First-principles data

crystal, space group, functional, result
dysprosium platinum aluminum silicide Dy2PtAl6Si4, R-3m, r²SCAN, "electrons per atom (filled shells, Si 3p) 3.2; band centre from the Fermi level (filled shells, Si 3p) -3.32 eV"
intermetallic LaCuAu4Al2, R-3m, r²SCAN, unscreened plasma energy of free electrons 5.33 eV; least unscreened plasma energy over polarisations 3.29 eV; lowest plasmon 12.11 eV; plasmonic quality −ε1/ε2 at 633 nm 0.67; sunlight absorbed by an opaque piece 31 %; daylight through a 10 nm film 29 %